Calculated properties

compound; symmetry; functional; remark; result
Pt4Bi5P3 (platinum bismuth phosphide); R3; r²SCAN; -; cell volume (hexagonal axes, Z = 3) 784.1 Å³
Co9Ni2Ir intermetallic; P-62m; HSE06; doubtful: the run may have ended in a false, metastable or unconverged electronic or spin state; "cell volume 136.8 Å³; number of formula units Z 1"